DFT results

RbDyS$_{2}$(0001) [R$\bar{3}$m]/LaSF(001) [P4/nmm] by r2SCAN+rVV10 with HSE06 band edges (remark: 4f levels left out) -> valence offset (film less substrate) 2.21 eV, conduction offset (film less substrate) 2.99 eV
La10Se19 (P42/n), I on Se's site, site 2a at 0.25 0.25 0.25 by HSE06 -> transition level above valence band (+1/0) 1.04 eV, transition level below conduction band (+1/0) 0.01 eV
FePtCu2 (P4mm) by PBEsol+DMFT -> largest lasting moment of a d shell in the paramagnet 2.537 μB, largest instantaneous moment of a d shell 2.754 μB
SnMgBaAs$_{2}$ (#36), (100) surface plane, 4.5 Å film by r²SCAN -> surface ionization energy 3.59 eV
Pt$_{11}$Zr$_{9}$ (#87), (100) surface plane, terminated by ZrPt (out of ZrPt$_{3}$), with Zr beneath and, on the other side, terminated by 2 Pt (out of ZrPt$_{3}$), with Zr beneath by r²SCAN -> mean surface energy 1.87 J/m², mean tensile surface stress averaged over directions 1.5 N/m
ruthenium monoaluminide (#198), on the lattice of PtAl by LDA -> density of states within about 0.2 eV of the Fermi level 0.804 states/eV per atom
amorphous Al2O3, Pt on Al's site by HSE06 (remark: this method failed its lab check; a learned potential made the glass) -> standard deviation over sites of the transition level above valence band (+1/0) 0.58 eV, standard deviation over sites of the transition level above valence band (0/-1) 0.41 eV, standard deviation over sites of the transition level above valence band (-1/-2) 0.62 eV, standard deviation over sites of the transition level above valence band (-2/-3) 0.36 eV, standard deviation over sites of the transition level above valence band (-1/-3) 0.42 eV
C20H16Cd2N10O16 (P-1) by r2SCAN+rVV10 -> hole mass (at 10° from [011]) 13 m_e, hole mass (at 5° from the normal to the bc plane) 41 m_e
Au$_{3}$PdLa$_{3}$ (#44) by r²SCAN -> unscreened plasma energy of free electrons 3.41 eV, least unscreened plasma energy over polarisations 2.88 eV, lowest plasmon 11.40 eV, plasmonic quality −ε1/ε2 at 633 nm 0.39, sunlight absorbed by an opaque piece 42 %, daylight through a 10 nm film 41 %
C12H16N2O4S (C2) by r2SCAN+rVV10 -> field gradient Vzz (S) 0.38 ×10²¹ V/m², field gradient's asymmetry (S) 0.26, quadrupole coupling size (S) 0.642 MHz, highest NQR line (S) 0.325 MHz
Li$_{2}$MgSiSe$_{4}$ (#121) by PBEsol -> elastic constant C13 29.35 GPa, elastic constant C33 44.80 GPa, elastic constant C44 15.86 GPa, Poisson's ratio (Hill average) 0.335, longitudinal speed of sound in a polycrystal 4.077 km/s, transverse speed of sound in a polycrystal 2.030 km/s
TaCaBaN$_{3}$ (#63), electrons by HSE06 + spin-orbit coupling -> Seebeck coefficient at 600 K (doping 1e+18 per cm³) -560 μV/K, Seebeck coefficient at 600 K (doping 1e+19 per cm³) -364 μV/K, Seebeck coefficient at 600 K (doping 1e+20 per cm³) -183 μV/K, Seebeck coefficient at 600 K (doping 1e+21 per cm³) -77 μV/K